DFT results

compound, space group, functional, result
YGaSe3, Cmc21, HSE06+D3, magnetic moment 0.00 μB/formula unit
LaHf2Ir2, "I4/mmm, no. 139", DFT (r2SCAN), net magnetic moment per formula unit 0.00 μB
V3Cr3Si2, "R32, no. 155", DFT (r2SCAN), magnetic moment per formula unit 0.00 μB
BeP2O6 (beryllium polyphosphate), "C2221, no. 20", r²SCAN+rVV10, net magnetic moment 0.00 μB/formula unit